Calculated properties

r2SCAN meta-GGA run on Co₄GaMn₂ (Pmmn, #59) finished: conventional cell volume (56 atoms) = 645.7 Å³, volume per atom = 11.53 Å³
HSE06 hybrid DFT run on Al₂As₄In₃Sb (Imm2, #44) finished: unit cell volume = 546.8 Å³, number of atoms in the cell = 20
BEEF-vdW run on LuLi4 (I4/m) finished: unit-cell volume = 211.2 Å³, number of atoms in the cell = 10
r2SCAN meta-GGA run on CuInPdZr (F-43m, #216) finished: cell volume (16 atoms) = 273.8 Å³, volume per atom = 17.11 Å³
r2SCAN meta-GGA run on AgSc₂ (C2/m, #12) finished: volume of the unit cell = 132.0 Å³, number of formula units Z = 2
r2SCAN meta-GGA run on AlCo₂Cu₂GaTi₂ (P-4m2, #115) finished: volume of the conventional unit cell (8 atoms) = 101.4 Å³
DFT (PBEsol) run on Ga2AsSb (Aem2) finished: unit-cell volume (32 atoms) = 815.7 Å³, volume per atom = 25.49 Å³
r2SCAN meta-GGA run on CuHf₄Si₄ (C2/m, #12) finished: cell volume (18 atoms) = 293.6 Å³
rSCAN run on CoRhTa (P6₃/mmc, #194) finished: cell volume V (Z = 2) = 82.03 Å³
r2SCAN meta-GGA run on Zn4IrCu (I4/mmm) finished: cell volume V = 195.5 Å³, number of atoms in the cell = 12
DFT (PBE) run on B₆Co₁₂Ni₉Sm₂ (Fm-3m, #225) finished: conventional cell volume = 1226 Å³, number of formula units Z = 4, volume per atom = 10.57 Å³
DFT (PBEsol) run on Co₃MoSi₄ (R3, #146) finished: conventional cell volume (hexagonal axes, 24 atoms) = 280.8 Å³